DFT results

| Formula | Symmetry | lab value | Method | Result |
|---|---|---|---|---|
| TaInF6 | R-3m | - | r2SCAN | distance to the convex hull 6 meV/atom; cohesive energy of the solid 5.08 eV/atom; density 5.03 g/cm3; formation energy with SOC -3.122 eV/atom |
| InOF | Fddd | density = 6.6 g/cm³ | r2SCAN | distance to the convex hull 0.0 meV/atom; cohesive energy of the solid 4.34 eV/atom; density 6.57 g/cm3 |
| C7H6FNO | P2_1/c | - | r²SCAN+rVV10 | distance to the convex hull 235 meV/atom; cohesive energy of the solid 5.11 eV/atom; density 1.50 g/cm3 |
| FeLiRb2As2 | Ibam | - | r²SCAN+rVV10 | distance to the convex hull 0.0 meV/atom; cohesive energy of the solid 2.95 eV/atom; density 4.16 g/cm3 |
| Tl2KF3 | Immm | - | r2SCAN | distance to the convex hull 37 meV/atom; cohesive energy of the solid 3.47 eV/atom; density 6.78 g/cm3; formation energy with SOC -2.133 eV/atom |
| ordered ZnSe0.8S0.2 | P3m1 | - | r2SCAN | distance to the convex hull 12 meV/atom; cohesive energy of the solid 2.91 eV/atom; density 5.07 g/cm3 |
| Co2FeV3(PO4)6 | P1 | - | r²SCAN+U | distance to the convex hull 12 meV/atom; density 3.47 g/cm3 |
| NpMgSr2S5 | Cmc2_1 | - | r2SCAN | distance to the convex hull 31 meV/atom; cohesive energy of the solid 4.79 eV/atom; density 4.51 g/cm3; formation energy with SOC -2.071 eV/atom |
| BaYCuTe2S | Cmcm | - | r²SCAN+rVV10 | distance to the convex hull 14 meV/atom; cohesive energy of the solid 4.78 eV/atom; density 5.79 g/cm3; formation energy with SOC -1.639 eV/atom |
| monoclinic MgB12C2 | - | - | r2SCAN | distance to the convex hull 0.0 meV/atom; cohesive energy of the solid 6.28 eV/atom; density 2.67 g/cm3 |
| TiP2O7 | C2/c | TiP2O7 (cubic, Pa-3): density = 3.106 g/cm³ (x-ray data) | r2SCAN | distance to the convex hull 17 meV/atom; cohesive energy of the solid 5.81 eV/atom; density 3.25 g/cm3 |
| TcRb2CsCl8 | P2/m | - | r²SCAN+rVV10 | distance to the convex hull 63 meV/atom; cohesive energy of the solid 3.31 eV/atom; density 3.28 g/cm3 |
| PdF2-type MgF2 | - | MgF2 (P42/mnm): cohesive energy = 4.91 eV per atom (heats of formation), density = 3.127 g/cm³ (298 K) | r2SCAN | distance to the convex hull 57 meV/atom; cohesive energy of the solid 4.93 eV/atom; density 3.44 g/cm3 |
| C6H10BF4N3O2 | P2_1 | - | r²SCAN+rVV10 | distance to the convex hull 120 meV/atom; cohesive energy of the solid 4.75 eV/atom; density 1.86 g/cm3 |
| RbCOF3 | P2_1/c | - | r2SCAN | distance to the convex hull 0.0 meV/atom; cohesive energy of the solid 4.45 eV/atom; density 3.05 g/cm3 |
| VOF3 | P2_1/c | VOF3 (phase not stated): density = 2.459 g/cm³ (293 K, pycnometry) | r²SCAN+rVV10 | distance to the convex hull 0.0 meV/atom; cohesive energy of the solid 4.98 eV/atom; density 3.25 g/cm3 |
| NpAc2Tl3S6 | C2/m | - | r²SCAN+rVV10 | distance to the convex hull 47 meV/atom; cohesive energy of the solid 4.81 eV/atom; density 7.00 g/cm3; formation energy with SOC -1.582 eV/atom |
| Bi2Ca3Li3Sb | P-62m | - | r²SCAN+rVV10 | distance to the convex hull 11 meV/atom; cohesive energy of the solid 3.16 eV/atom; density 4.88 g/cm3; formation energy with SOC -0.989 eV/atom |
| C10H12N4OS | P-1 | - | r²SCAN+rVV10 | distance to the convex hull 246 meV/atom; cohesive energy of the solid 4.72 eV/atom; density 1.52 g/cm3 |
| CsBiCdBr6 | P312 | - | r²SCAN+rVV10 | distance to the convex hull 46 meV/atom; cohesive energy of the solid 2.67 eV/atom; density 4.28 g/cm3; formation energy with SOC -1.120 eV/atom |
| Na3ZrV2Se6 | C2/m | - | r2SCAN | distance to the convex hull 0.0 meV/atom; cohesive energy of the solid 4.13 eV/atom; density 4.68 g/cm3 |
| PuYRb2O6 | Fm-3m | - | r²SCAN+U | distance to the convex hull 12 meV/atom; density 6.34 g/cm3 |
| AmTa2O7 | C2/m | - | r2SCAN | distance to the convex hull 22 meV/atom; cohesive energy of the solid 6.88 eV/atom; density 9.81 g/cm3; formation energy with SOC -3.107 eV/atom |
| OsPb2F8 | P-1 | - | r²SCAN+rVV10 | distance to the convex hull 36 meV/atom; cohesive energy of the solid 4.29 eV/atom; density 8.14 g/cm3; formation energy with SOC -2.238 eV/atom |